{"compound": "monoclinic LaRuSi2 (001)", "space_group": "P2_1/m", "system": "outermost layer Si, subsurface La", "method": "r2SCAN", "out-of-plane displacement of outer silicon atoms (positive away from the slab centre) [Å]": -0.21}
{"compound": "orthorhombic Hf4SiN2", "space_group": "Cmcm", "method": "r2SCAN", "average Bader volume per Hf atom [Å3]": 13.9, "average Bader volume per Si atom [Å3]": 22.5, "average Bader volume per N atom [Å3]": 12.3}
{"compound": "WC (10-10) [P-6m2] grown on Cu2O (110) [Pn-3m]", "method": "r2SCAN+rVV10", "shortest distance across the interface [Å]": 1.89, "interface dipole Δ [eV]": 0.823}
{"compound": "trigonal Mn2IrTe6", "space_group": "P-31m", "method": "HSE06", "calculated E_gap [eV]": 0.00}